AgVZr [P4/nmm], pressurized to 5 GPa by SCAN => mean density of states in a window of roughly ±0.2 eV centred on EF 0.769 states/eV per atom